First-principles data

At the PBEsol+DMFT level, Ni3Ge in Fm-3m, #225 shows a coefficient of the T-linear term in the electronic heat capacity of 8.432 mJ/(mol K²).
According to PBEsol+DMFT, Ta2VC2Si in I4mm, #107 has a coefficient of the T-linear term in the electronic heat capacity of 5.772 mJ/(mol K²).
At the r2SCAN+rVV10 level, amorphous In2O3-SnO2-ZnO (32.1 mol% ZnO and 23.5 mol% In2O3, balance SnO2) (remark: a learned potential made the glass) shows a vibrational entropy S_vib at 300 K of 2.61 k_B per atom and an energy of zero-point motion of 62.9 meV/atom.
At the r2SCAN+rVV10 level, Sc2S3 in P-3m1, #164 shows a C_v(50 K) of 19.5 J/(mol K), a C_v(100 K) of 57.5 J/(mol K), a C_v(200 K) of 98.0 J/(mol K), a C_v(298 K) of 111.0 J/(mol K), a C_v(600 K) of 121.0 J/(mol K) and a C_v(1000 K) of 123.5 J/(mol K).
At the r2SCAN+rVV10 level, Er6CoBr10 in P-1 shows a C_v(50 K) of 207 J/(mol K), a C_v(100 K) of 335 J/(mol K), a C_v(200 K) of 398 J/(mol K), a C_v(298 K) of 411 J/(mol K), a C_v(600 K) of 422 J/(mol K) and a C_v(1000 K) of 423 J/(mol K).
At the r2SCAN+rVV10 level, Nb(S2)(P2S6) in Cmce, #64 shows a vibrational entropy S_vib at T = 50 K of 33 J/(mol K), a vibrational entropy S_vib at T = 100 K of 89 J/(mol K), a vibrational entropy S_vib at T = 200 K of 197 J/(mol K), a vibrational entropy S_vib at T = 298 K of 282 J/(mol K), a vibrational entropy S_vib at T = 600 K of 454 J/(mol K) and a vibrational entropy S_vib at T = 1000 K of 590 J/(mol K).
According to r2SCAN, Mg6ZnGa in Amm2, #38 has a formation energy relative to the convex hull of 73 meV/atom, a cohesive energy of 1.84 eV/atom, a total density of states (TDOS) at E_F of 0.32 per eV per atom, a band value of the electronic specific heat coefficient of 6.16 mJ/(mol K²) and a calculated density of 2.89 g/cm3.
At the r2SCAN+rVV10 level, K2SiS3 in C2/m, #12 shows a vibrational entropy S_vib at T = 50 K of 27.0 J/(mol K), a vibrational entropy S_vib at T = 100 K of 73.8 J/(mol K), a vibrational entropy S_vib at T = 200 K of 145.8 J/(mol K), a vibrational entropy S_vib at T = 298 K of 196.2 J/(mol K), a vibrational entropy S_vib at T = 600 K of 294.0 J/(mol K) and a vibrational entropy S_vib at T = 1000 K of 369.0 J/(mol K).
At the PBEsol+DMFT level, AgNiO2 in C2/c shows a coefficient of the T-linear term in the electronic heat capacity of 25.012 mJ/(mol K²).
At the r2SCAN level, Hf2Ru5AlB2 in P4/mbm, #127 shows a formation energy relative to the convex hull of 0.0 meV/atom, a cohesive energy of 6.77 eV/atom, a total density of states (TDOS) at E_F of 0.55 per eV per atom, a band value of the electronic specific heat coefficient of 13.0 mJ/(mol K²), a calculated density of 11.49 g/cm3 and a formation energy per atom including spin-orbit coupling of -0.753 eV/atom.
At the r2SCAN level, Nb2AuGa3 in P63/mmc shows a formation energy relative to the convex hull of 25 meV/atom, a cohesive energy of 4.46 eV/atom, a total density of states (TDOS) at E_F of 0.23 per eV per atom, a band value of the electronic specific heat coefficient of 3.30 mJ/(mol K²), a calculated density of 10.31 g/cm3 and a formation energy per atom including spin-orbit coupling of -0.344 eV/atom.
According to r2SCAN, Ba2PtGa3 in Fmmm, #69 has a formation energy relative to the convex hull of 79 meV/atom, a cohesive energy of 3.71 eV/atom, a total density of states (TDOS) at E_F of 0.56 per eV per atom, a band value of the electronic specific heat coefficient of 7.98 mJ/(mol K²), a calculated density of 6.74 g/cm3 and a formation energy per atom including spin-orbit coupling of -0.658 eV/atom.